Simulation summary

Sr2Gd5As5O2 in I4/mmm; r²SCAN; volume of the unit cell (28 atoms) 662.5 Å³
MgIn2ZrN4 in I-42m; HSE12; volume of the unit cell (16 atoms) 235.3 Å³
Eu2LuTaO6 in Fm-3m; PBE+U; volume of the unit cell (40 atoms) 573.2 Å³
ordered BeTe0.5Se0.5 in Cmmm; PBEsol; volume of the unit cell 324.8 Å³; number of atoms in the cell 16
PbCaZr2O6 in P4/mmm; PBEsol; volume of the unit cell (Z = 1) 139.6 Å³
Fe2PtGa in F-43m; r²SCAN; volume of the unit cell 212.2 Å³; number of atoms in the cell 16
Sn5Se7 in C2/m; PBEsol; volume of the unit cell (24 atoms) 624.5 Å³
ScNiB4 in Pbam; PBE; volume of the unit cell (24 atoms) 211.0 Å³
Y2SiO4(CO3) in P-1; r²SCAN; volume of the unit cell 251.2 Å³; number of formula units Z 2; volume per atom 11.42 Å³
Ag2HfI8 in C2/m; r2SCAN+rVV10; volume of the unit cell 887.3 Å³; number of atoms in the cell 22; volume per atom 40.33 Å³
LaAg2F11 in Ibam; r²SCAN; volume of the unit cell (56 atoms) 912.2 Å³
Zn2BeO3 in Cmc2_1; r²SCAN; volume of the unit cell (24 atoms) 236.2 Å³; volume per atom 9.840 Å³